- NbW (Pm-3m): PET-OMat-S (machine-learned potential) unit cell volume 34.24 Å³, number of formula units Z 1, volume per atom 17.12 Å³
- 2H-S2Ta (P6_3/mmc, no. 194): r2SCAN+D3(BJ) unit cell volume 115.5 Å³, number of atoms in the cell 6, volume per atom 19.26 Å³